Computed values

r²SCAN + SOC gives Co2Nb4PdSe12 in C2/m (remark: The undoped crystal's own electrons and holes change the coefficient by 10 μV/K or more up to 10²⁰ per cm³ at 300 K, up to 10²¹ at 600 K and up to 10²¹ at 900 K, and the second set's often at heavier doping and lower temperature too. Those values, of which some even have their sign reversed, hang on the overlap, and on giving electrons and holes the same relaxation time. r2SCAN can close a real gap) an intrinsic σ/τ along the most conductive axis at 600 K of 59 ×10¹⁸ per Ω m s, an intrinsic σ/τ along the most conductive axis at 900 K of 65 ×10¹⁸ per Ω m s, an undoped electrical conductivity normalised by relaxation time τ (second principal axis, 300 K) of 1.9 ×10¹⁸ per Ω m s, an undoped electrical conductivity normalised by relaxation time τ (second principal axis, 600 K) of 1.9 ×10¹⁸ per Ω m s and an undoped electrical conductivity normalised by relaxation time τ (second principal axis, 900 K) of 2.0 ×10¹⁸ per Ω m s.

r²SCAN + SOC predicts that Cu2SSe3SnZn in Cm (remark: The undoped crystal's own electrons and holes change the coefficient by 10 μV/K or more up to 10¹⁹ per cm³ at 300 K, up to 10²⁰ at 600 K and up to 10²⁰ at 900 K, and the second set's often at heavier doping and lower temperature too. Those values, of which some even have their sign reversed, hang on the gap, and on giving electrons and holes the same relaxation time. r2SCAN usually makes a gap too narrow. HSE06 gives these bands a gap of 0.68 eV) has an undoped electrical conductivity over relaxation time along the third principal axis at 300 K of 0.30 ×10¹⁸ per Ω m s, an undoped electrical conductivity over relaxation time along the third principal axis at 600 K of 1.2 ×10¹⁸ per Ω m s and an undoped electrical conductivity over relaxation time along the third principal axis at 900 K of 2.6 ×10¹⁸ per Ω m s.

HSE06 + SOC predicts that CaPb3 in Pm-3m has a σ/τ at zero doping and T = 300 K of 280 ×10¹⁸ per Ω m s, a σ/τ at zero doping and T = 600 K of 290 ×10¹⁸ per Ω m s and a σ/τ at zero doping and T = 900 K of 320 ×10¹⁸ per Ω m s.

r²SCAN + SOC predicts that Si3C in P-4m2 (remark: The undoped crystal's own electrons and holes change the coefficient by 10 μV/K or more up to 10²⁰ per cm³ at 300 K, up to 10²¹ at 600 K and up to 10²¹ at 900 K, and the second set's often at heavier doping and lower temperature too. Those values hang on the overlap, and on giving electrons and holes the same relaxation time. r2SCAN can close a real gap. HSE06 gives these bands no gap) has a σaa/τ at zero doping and T = 300 K of 46 ×10¹⁸ per Ω m s, a σaa/τ at zero doping and T = 600 K of 55 ×10¹⁸ per Ω m s, a σaa/τ at zero doping and T = 900 K of 67 ×10¹⁸ per Ω m s, an undoped electrical conductivity over relaxation time along the c axis at 300 K of 21 ×10¹⁸ per Ω m s, an undoped electrical conductivity over relaxation time along the c axis at 600 K of 25 ×10¹⁸ per Ω m s and an undoped electrical conductivity over relaxation time along the c axis at 900 K of 31 ×10¹⁸ per Ω m s.

r²SCAN + SOC gives Ag2GeSe4Sr in I222 (remark: The undoped crystal's own electrons and holes change the coefficient by 10 μV/K or more up to 10¹⁹ per cm³ at 600 K and up to 10¹⁹ at 900 K, and the second set's often at heavier doping and lower temperature too. Those values hang on the gap, and on giving electrons and holes the same relaxation time. r2SCAN usually makes a gap too narrow. HSE06 gives these bands a gap of 0.73 eV) an undoped electrical conductivity over relaxation time along the c axis at 300 K of 0.0043 ×10¹⁸ per Ω m s, an undoped electrical conductivity over relaxation time along the c axis at 600 K of 0.16 ×10¹⁸ per Ω m s and an undoped electrical conductivity over relaxation time along the c axis at 900 K of 0.66 ×10¹⁸ per Ω m s.

r²SCAN + SOC gives Mg4GeSi in P4/mmm (remark: The undoped crystal's own electrons and holes change the coefficient by 10 μV/K or more up to 10¹⁹ per cm³ at 600 K and up to 10²⁰ at 900 K, and the second set's often at heavier doping and lower temperature too. Those values hang on the gap, and on giving electrons and holes the same relaxation time. r2SCAN usually makes a gap too narrow. HSE06 gives these bands a gap of 0.39 eV) a σaa/τ at zero doping and T = 300 K of 0.0050 ×10¹⁸ per Ω m s, a σaa/τ at zero doping and T = 600 K of 0.29 ×10¹⁸ per Ω m s, a σaa/τ at zero doping and T = 900 K of 1.6 ×10¹⁸ per Ω m s, an undoped electrical conductivity over relaxation time along the c axis at 300 K of 0.0065 ×10¹⁸ per Ω m s, an undoped electrical conductivity over relaxation time along the c axis at 600 K of 0.34 ×10¹⁸ per Ω m s and an undoped electrical conductivity over relaxation time along the c axis at 900 K of 1.7 ×10¹⁸ per Ω m s.

r²SCAN + SOC gives Au2Ba5O8 in I4/mmm a σaa/τ at zero doping and T = 900 K of 0.00031 ×10¹⁸ per Ω m s and an undoped electrical conductivity over relaxation time along the c axis at 900 K of 0.00012 ×10¹⁸ per Ω m s.

HSE06 + SOC gives CuAu-I AlAs2In a σ/τ at zero doping and T = 900 K of 0.00048 ×10¹⁸ per Ω m s.